Simulation summary

InSiTe₃ (space group C2/m, no. 12), conduction electrons
functional: HSE06 + SOC
highest power factor over relaxation time (300 K): 8.8 ×10¹⁰ W/(m K² s)
highest power factor over relaxation time (600 K): 25 ×10¹⁰ W/(m K² s)
highest power factor over relaxation time (900 K): 40 ×10¹⁰ W/(m K² s)

Pt(111) on WO3(010) (monoclinic tungsten trioxide structure)
functional: r2SCAN+rVV10
remark: this method failed a lab check: a work of adhesion's change between two substrates
work of separation: 0.61 J/m²
work of adhesion (at most twice the metal's surface energy): 0.61 J/m²
contact angle: 135 degrees